Computed values

At the GGA-PBE level, ZrVN2 (P4/mmm) (remark: doubtful; another spin order may be lower) shows a total spin moment per formula unit of 1.28 μB. At the OFR2 level, MnRhCoSi (F4̄3m) shows a total spin moment per formula unit of 5.0 μB. According to r²SCAN, Fe₅RhPd₂ (I4/mmm) (remark: another spin order may be lower) has a total spin moment per formula unit of 16.41 μB. According to r²SCAN, Mg₂CoPN₄ (I4̄2m) has a total spin moment per formula unit of 0.00 μB. According to r²SCAN, Ca₂Fe₂O₇ (Fd3̄m) has a total spin moment per formula unit of 5.96 μB. At the r2SCAN+U level, Ag₂Fe₂ZrO₅ (P1) (remark: the magnetic order is undecided) shows a total spin moment per formula unit of 4.0 μB. According to r²SCAN, MgHfO₃ (magnesium hafnate) (R3c) has a total spin moment per formula unit of 0.00 μB. According to LDA (VWN), CoPd₄Ni₄ (I4/mmm) has a total spin moment per formula unit of 5.98 μB. At the r²SCAN level, Na₂VO₃ (Cmc2₁) shows a total spin moment per formula unit of 1.00 μB. At the r²SCAN level, V₂Fe₄BeSi (R3̄m) shows a total spin moment per formula unit of 0.00 μB. At the r²SCAN level, ScAl₄P₅ (Cmc2₁) shows a total spin moment per formula unit of 0.00 μB. According to r2SCAN+rVV10, Ir₂MoO₇ (P2₁) (remark: the magnetic order is undecided) has a total spin moment per formula unit of 0.09 μB. At the GGA-PBEsol level, Co₄Al₃Ge (Pmmm) (remark: other calculations of this phase find no net moment) shows a total spin moment per formula unit of 1.38 μB. According to r²SCAN, SnV₂O₇ (Pa3̄) has a total spin moment per formula unit of 0.00 μB. According to r2SCAN+rVV10, MgMn2Te3 (P63/mcm) has a total spin moment per formula unit of 0.00 μB. At the GGA-PBEsol level, Fe₂SeTe (P6̄m2) (remark: another spin order may be lower) shows a total spin moment per formula unit of 3.33 μB. According to PW91, CoAg (P6̄m2) (remark: another spin order may be lower) has a total spin moment per formula unit of 1.73 μB. According to r²SCAN, CoTe2 (Pa-3) has a total spin moment per formula unit of 0.97 μB. At the r2SCAN+U+rVV10 level, CoTcO₄Cl (P1̄) shows a total spin moment per formula unit of 3.00 μB. At the r²SCAN level, LiBa₄CeCd₄P₇ (R3m) shows a total spin moment per formula unit of 0.00 μB. According to r2SCAN+rVV10, Ca2AlF7 (C2/m) has a total spin moment per formula unit of 0.00 μB. At the GGA-PBEsol level, VCl₃ (vanadium trichloride) (R3̄c) shows a total spin moment per formula unit of 2.0 μB. At the vdW-DF-cx level, SrMoF₆ (C2) (remark: another spin order may be lower) shows a total spin moment per formula unit of 2.0 μB. At the r²SCAN level, SrMn₂Co₂Ga₂Ge₂ (P4mm) shows a total spin moment per formula unit of 0.00 μB. According to r2SCAN+rVV10, CsIn₂AsSe₂ (P4̄m2) has a total spin moment per formula unit of 0.00 μB. At the r²SCAN level, V₂CAs MAX phase shows a total spin moment per formula unit of 0.00 μB. At the r²SCAN level, CoAg2CuSn2 (Immm) (remark: not the ground state) shows a total spin moment per formula unit of 1.22 μB. According to GGA-PBEsol, Ba₂AgNiSb₂ (P6̄m2) has a total spin moment per formula unit of 0.21 μB. According to HSE, Na₂NiCl₅ (I4mm) (remark: doubtful: it relaxed to a cell whose proportions differ from the given one's by over 8%; another spin order may be lower) has a total spin moment per formula unit of 1.00 μB. According to r²SCAN, Ca₃Ga₄O₉ (Cmm2) has a total spin moment per formula unit of 0.00 μB. According to r2SCAN+U, Y₃Co₃Fe₂O₁₂ (Ia3̄d) has a total spin moment per formula unit of 2.0 μB. At the r2SCAN+rVV10 level, TaW₂ReSe₈ (Pmm2) shows a total spin moment per formula unit of 0.39 μB.